First-principles data

compound & symmetry & system & lab value & functional & remark & result \\
\hline
Be4KLi2NaP4 & C2/m & - & - & vdW-DF-cx & - & electron effective mass m* 0.44 m_0 \\
Hf3ZrO8 & P-1 & - & - & r²SCAN & - & mean net atomic charge of Hf from Bader analysis 2.73 e; mean net atomic charge of Zr from Bader analysis 2.69 e; mean net atomic charge of O from Bader analysis -1.36 e \\
Mg4Co & Ibam & - & - & r²SCAN & - & G-modulus 21.2 GPa; modulus of elasticity 55.4 GPa; Poisson's coefficient ν 0.31; ρ 2.66 g/cm³; hydrostatic bulk modulus 46.3 GPa; elastic anisotropy (universal index) 2.9 \\
GaMn6Si3Sn2 & Cmmm & under 8 GPa & - & MACE-MPA-0 (machine-learned potential) & doubtful: it relaxed to a cell whose proportions differ from the given one's by over 8%; without LO-TO splitting & highest-frequency Γ mode without LO–TO splitting 315 cm-1 \\
Ca2Au3Al & Cm & - & - & r²SCAN & - & average Bader volume per Ca atom 13.9 Å³; average Bader volume per Au atom 30.9 Å³; average Bader volume per Al atom 11.1 Å³ \\
F6RhRu & R-3 & at T = 600 K & - & r²SCAN & - & frequency below which phonons contribute 50% of κL 78 cm-1; frequency below which phonons contribute 90% of κL 170 cm-1 \\
As3Ga3In2P2 & Imm2 & - & - & PET-MAD-S 1.6 (machine-learned potential) & - & lowest optical-branch frequency at the BZ center (negative for an imaginary mode) 51.19 cm-1 \\
KSbZn & P6_3/mmc & - & - & r2SCAN+rVV10 & - & elastic modulus c11 95.8 GPa; elastic modulus c12 27.6 GPa; elastic modulus c13 9.3 GPa; elastic modulus c33 33.0 GPa; elastic modulus c44 14.7 GPa \\
Na3SbO3 & I-43m & Na vacancy, in the growth that favours it most & - & r2SCAN with HSE06 band edges & further charges may be stable & defect formation energy of the 0 charge state for EF at the valence band edge 1.90 eV; defect formation energy of the -1 charge state for EF at the valence band edge 3.14 eV \\
Cd2MgSSe2 & Cmc2_1 & - & - & r2SCAN+rVV10 shifted to the HSE06 gap & - & refractive index along the a axis at 589 nm 2.43; refractive index at 589 nm for light polarized along b 2.43; refractive index for 589 nm light polarised parallel to the c-axis 2.44 \\
chalcopyrite MgSnAs2 & I-42d & - & - & G0W0@r2SCAN (with r2SCAN's spin-orbit coupling added) & - & theoretical direct bandgap Eg,dir (G0W0 with SOC) 1.42 eV; theoretical G0W0+SOC direct–fundamental gap difference 0.00 eV \\
MgCd2WO6 & R3 & on the lattice of MgZn2WO6 & - & G0W0+BSE & - & exciton binding energy (lowest direct state) 0.670 eV; lowest dipole-allowed exciton energy 4.377 eV; index of refraction n at a wavelength of 589 nm accounting for electron-hole attraction 2.323 \\
BaSiZn & P6_3/mmc & - & - & r²SCAN & - & dip position in the reflection spectrum 540 nm; R at the reflectance dip 31 % \\
nickel disilicide (NiSi2) & Fm-3m & (311) facet, treated as non-magnetic & NiSi2 (Fm-3m): work function 5.03 eV & r²SCAN & - & work function φ 4.98 eV \\
SiSe & Imma & - & - & r2SCAN+rVV10 shifted to the HSE06 gap & - & refractive index along the a axis at 589 nm 2.86; refractive index at 589 nm for light polarized along b 2.24; refractive index for 589 nm light polarised parallel to the c-axis 2.66 \\
rhombohedral KPrTe2(0001) covered by rhombohedral La4Ti3O12(0001) & - & - & - & r2SCAN+rVV10 with HSE06 band edges & 4f levels left out & valence-band offset (La4Ti3O12 minus KPrTe2) -1.62 eV; conduction-band offset (La4Ti3O12 minus KPrTe2) 1.28 eV \\